Calculated properties

1. GaAs, Ar migration by the interstitial mechanism, zinc-blende, charge 0: HSE E_mig for diffusion in three dimensions 1.07 eV
2. η2-AlCu, vacancy-mediated copper self-diffusion, path: the easiest: r2SCAN on a learned potential's paths migration barrier 1.47 eV
3. elemental rhodium, migration of the boron interstitial: r²SCAN barrier to long-range migration in three dimensions 2.17 eV
4. zinc monoselenide, chlorine–vacancy pair moving on the selenium sublattice, singly positive: RPA+ on r2SCAN's orbitals (remark: this method missed its lab check) E_mig for diffusion in three dimensions 2.40 eV
5. ZnO, Ge migration by the interstitial mechanism, wurtzite, charge +2: RPA+ on HSE06's orbitals (remark: In r2SCAN a form with the displaced host atom further from the guest, or the host further rearranged, lies up to 0.3 eV below the lowest compact form; this method missed its lab check) (0 0 1) in-plane migration barrier 0.74 eV
6. TiO2, Hf migration by the vacancy mechanism, anatase, on Ti's site, paired with a vacancy of Ti, charge -4: RPA+ on HSE06's orbitals (remark: The r2SCAN search in 216 sites also met a path whose top is at only about 2.3 eV; this method missed its lab check) (1 0 1̄) in-plane migration barrier 2.85 eV